Calculated properties

formula & symmetry & method & result \\
\hline
Al2MgSnZn & I4mm, no. 107 & DFT-PBEsol & volume of the unit cell 203.3 Å³; number of formula units Z 2 \\
CaO9Pb2Ta3 & P4/mmm, no. 123 & PET-MAD-S 1.6 (machine-learned potential) & unit cell volume 197.3 Å³; number of formula units Z 1 \\
CaF2 & Fm-3m & revTPSS & conventional cell volume 165.4 Å³; number of formula units Z 4 \\
NbNi2TiZn2 & P-3m1, no. 164 & r2SCAN+rVV10 & cell volume V 79.35 Å³; number of formula units Z 1; volume per atom 13.22 Å³ \\
InNaO & P4/mmm, no. 123 & rev-vdW-DF2 & unit cell volume (3 atoms) 51.72 Å³ \\
tellurium trioxide & P41, no. 76 & DFT-PBE & volume of the conventional unit cell (16 atoms) 281.4 Å³ \\
Al5P4Sb & Imm2 & PET-MAD-S 1.6 (machine-learned potential) & unit cell volume 441.5 Å³; number of formula units Z 2 \\
Li5Nb5O25SiTi4 & P1, no. 1 & DFT-r2SCAN & unit-cell volume 472.0 Å³; number of formula units Z 1 \\
Pd3RuTe6 & Cm & DFT-PBEsol & unit cell volume 460.8 Å³; number of formula units Z 2 \\
Ba2AgAu6 & C2/m & DFT-r2SCAN & cell volume 1793 Å³; number of formula units Z 8; volume per atom 24.90 Å³ \\
Ca3S9Sc2Zn3 & C2/c, no. 15 & DFT-r2SCAN & unit cell volume (68 atoms) 1447 Å³; volume per atom 21.28 Å³ \\
LuV2 & P6/mmm, no. 191 & DFT-HSE06 & volume of the conventional unit cell (Z = 1) 52.98 Å³ \\
AgP3Ru2 & Pm, no. 6 & r2SCAN+rVV10 & cell volume V (72 atoms) 1064 Å³ \\
Zn2SeTe & P-4m2 & Stillinger-Weber (force field) & unit cell volume 102.6 Å³; number of formula units Z 1 \\
B2Mg3O8Ti & Pmc21, no. 26 & DFT-r2SCAN & volume of the unit cell (28 atoms) 269.6 Å³; volume per atom 9.630 Å³ \\
NbSbTi2 & P4/mmm, no. 123 & DFT-r2SCAN & volume of the unit cell 72.48 Å³; number of atoms in the cell 4 \\